First-principles data

Within r2SCAN+rVV10, Rb$_4$Th$_2$(P$_2$Se$_6$)$_3$ [#2] is found to have a conventional cell volume of 1726 Å³, a number of atoms in the cell of 60 and a volume per atom of 28.76 Å³. Within r2SCAN+rVV10, CsTl$_2$AgTe$_2$ [#26] is found to have a conventional cell volume (12 atoms) of 433.2 Å³. Within r²SCAN, Ru$_4$Pb$_3$Si [#146] is found to have a conventional cell volume (hexagonal axes) of 424.9 Å³ and a number of formula units Z of 3. Within r²SCAN, NiZr$_4$S$_8$ [#156] is found to have a conventional cell volume of 539.8 Å³ and a number of formula units Z of 2. hcp Cu [P63/mmc] was studied in r²SCAN, where its conventional cell volume equals 22.98 Å³ and its number of atoms in the cell equals 2. Mo2S2SeTe [P3m1] was studied in r2SCAN+rVV10, where its conventional cell volume equals 245.0 Å³ and its number of formula units Z equals 2. Within PBEsol, SrPb [P4/mmm] is found to have a conventional cell volume of 65.23 Å³ and a number of atoms in the cell of 2. Hg$_4$S$_3$Se [#31] was studied in Stillinger-Weber (force field), where its conventional cell volume equals 413.5 Å³ and its number of formula units Z equals 2.